Formula & Symmetry & Theory & Result \\
\hline
B11 ZrAg & P4/nmm, tetragonal & PET-OMAD-S (machine-learned potential) & volume of the unit cell 77.43 Å³; number of atoms in the cell 4 \\
ZnPbBi₂ & I4̄2d, tetragonal & HSE06 & volume of the unit cell (16 atoms) 579.1 Å³ \\
TiSi (titanium monosilicide) & Cmmm, orthorhombic & PBEsol & cell volume (4 atoms) 56.44 Å³ \\
Cd2AsI & I-42d & r2SCAN+rVV10 & unit cell volume 532.2 Å³; number of formula units Z 4; volume per atom 33.26 Å³ \\
Ir3Pb7 & Im-3m & r2SCAN & unit cell volume (Z = 4) 960.4 Å³ \\
In2NAs & P3m1 & PET-OMat-S (machine-learned potential) & unit-cell volume 267.5 Å³; number of formula units Z 3 \\
NaAgPbSnCl₆ & R3, rhombohedral & HSE06 & unit cell volume (hexagonal axes, Z = 3) 874.3 Å³; volume per atom 29.14 Å³ \\
AlSe (aluminum monoselenide) & C2/m, monoclinic & rev-vdW-DF2 & cell volume V 206.0 Å³; number of formula units Z 4; volume per atom 25.75 Å³ \\
Zr₄CuGe & I422, tetragonal & r2SCAN & volume of the conventional unit cell (12 atoms) 235.8 Å³ \\
RbK₃(O₂)₂ & C2, monoclinic & r2SCAN+rVV10 & unit cell volume 307.4 Å³; number of formula units Z 2; volume per atom 19.21 Å³ \\
Cd₂SSe & Cccm, orthorhombic & HSE06 & volume of the conventional unit cell (32 atoms) 693.0 Å³ \\
Al3AsP2 & I-4m2 & HSE06 & cell volume V 255.6 Å³; number of atoms in the cell 12 \\
Na₂SrPbSnTeSe₃ & R3m, rhombohedral & r2SCAN+rVV10 & volume of the conventional unit cell (hexagonal axes, 27 atoms) 779.0 Å³ \\
Mo3WN4 & P-6m2 & r2SCAN & unit cell volume 80.92 Å³; number of atoms in the cell 8 \\
ScZrN₂ & R3̄m, rhombohedral & r2SCAN & volume of the conventional unit cell (hexagonal axes) 140.5 Å³; number of atoms in the cell 12 \\
Sn₃Si₂ & R3̄m, rhombohedral & optB88-vdW & conventional cell volume (hexagonal axes) 889.6 Å³; number of formula units Z 6; volume per atom 29.65 Å³ \\
Cd2GeSe4 & I-4 & PET-MAD-S 1.6 (machine-learned potential) & unit cell volume 380.1 Å³; number of formula units Z 2 \\
CuAu-ordered GaInP2 & P-4m2 & PBE+D3(BJ) & unit cell volume 91.78 Å³; number of formula units Z 1 \\
Ba₂Al₂Te₅ & C2/c, monoclinic & r2SCAN & volume of the unit cell 1377 Å³; number of atoms in the cell 36 \\
Zn₂Cd₂STe₃ & C2, monoclinic & PET-MAD-S 1.6 (machine-learned potential) & unit cell volume 465.0 Å³; number of formula units Z 2 \\
Cu3Au-type CrPt₃ & - & vdW-DF3-opt2 & volume of the unit cell 58.84 Å³; number of atoms in the cell 4 \\
La₂TiCrCo₁₅ & R3m, rhombohedral & PBE & volume of the unit cell (hexagonal axes) 757.5 Å³; number of atoms in the cell 57 \\
cubic SrRuO3 & Pm-3m & PBE & cell volume V (Z = 1) 62.26 Å³ \\
NaH (sodium hydride) & Fm3̄m, cubic & r2SCAN & volume of the conventional unit cell 110.2 Å³; number of formula units Z 4 \\
Mg₃Pd₂Pt & P3̄m1, trigonal & r2SCAN & unit cell volume 187.0 Å³; number of atoms in the cell 12 \\
Zr3Ga & P42/n & r2SCAN & unit cell volume (32 atoms) 684.2 Å³ \\
Sn₃AuN & Pm3̄m, cubic & PBEsol & unit-cell volume (5 atoms) 100.9 Å³ \\
V₅RuGe₂ & P4̄m2, tetragonal & HSE06 & unit cell volume 103.8 Å³; number of atoms in the cell 8; volume per atom 12.98 Å³ \\
MgZnNa₂F₆ & Fm3̄m, cubic & PBEsol & volume of the conventional unit cell 493.0 Å³; number of atoms in the cell 40 \\
BaCuO₂ (barium cuprate) & Cmcm, orthorhombic & r2SCAN & unit cell volume (Z = 4) 263.5 Å³ \\
SrYAgSe3 & Cmcm & PBEsol & cell volume 590.8 Å³; number of formula units Z 4 \\
MgSb₄O₈ & P1̄, triclinic & r2SCAN+D3(BJ)-ATM & volume of the unit cell 184.8 Å³; number of formula units Z 1 \\